Simulation summary

Q: What does HSE give for orthorhombic PbSi$_{2}$O$_{5}$ (Pnna)?
A: The magnetic moment is 0.00 μB/formula unit.

Q: What does HSE give for tetragonal Ni-Au-Cu compound Ni$_{2}$AuCu (I$\bar{4}$m2)?
A: The total magnetic moment per formula unit is 1.64 μB.

Q: What does r²SCAN give for tetragonal cesium rubidium vanadium fluoride CsRb$_{3}$V$_{2}$F$_{12}$ (P$\bar{4}$m2) (remark: another spin order may be lower)?
A: The total magnetic moment per formula unit is 2.00 μB.

Q: What does GGA-PBE give for Ti3V2B4C3 (P-3m1)?
A: The net magnetic moment is 0.00 μB per formula unit.

Q: What does GGA-PBEsol give for VFeCo6 (P-6m2) (remark: doubtful; another spin order may be lower)?
A: The total magnetic moment per formula unit is 8.17 μB.

Q: What does r2SCAN+U give for CaMnO(SeO3) (C2)?
A: The total magnetic moment per formula unit is 0.00 μB.

Task: estimate the r²SCAN result for tetragonal SnTh$_{2}$N$_{2}$Br (I4/mmm).
Answer: total spin moment 0.00 μB/formula unit

Task: estimate the HISS result for cubic molybdenum tungsten oxide MoW$_{3}$O$_{8}$ (Pm$\bar{3}$m) (remark: another spin order may be lower).
Answer: net magnetic moment 8.00 μB per formula unit

Q: What does GGA-PBE give for Li5BrCl4 (Cmc21)?
A: The net moment is 0.00 μB/formula unit.

Q: What does r²SCAN give for Ce3FeInS7 (P63)?
A: The total spin moment per formula unit is 2.00 μB.

Task: estimate the r²SCAN result for Mn4IrPd3 (P4mm).
Answer: total spin moment 0.19 μB per formula unit

Q: What does r2SCAN+rVV10 give for triclinic Bi$_{4}$O$_{5}$S (P$\bar{1}$)?
A: The total magnetic moment is 0.00 μB/formula unit.

Q: What does rev-vdW-DF2+SOC give for SrV3O8 (C2/m)?
A: The net magnetic moment is 1.00 μB per formula unit.

Task: estimate the r²SCAN result for tetragonal tin(IV) fluoride (I4$_{1}$md).
Answer: total magnetic moment 0.00 μB per formula unit

Task: estimate the r2SCAN+U result for tetragonal FeBa$_{2}$O$_{3}$Br (P4/nmm).
Answer: magnetic moment 0.00 μB per formula unit

Task: estimate the r²SCAN result for orthorhombic Y-Fe-Ga compound Y$_{2}$Fe$_{2}$Ga (Immm) (remark: another spin order may be lower).
Answer: net magnetic moment 3.52 μB per formula unit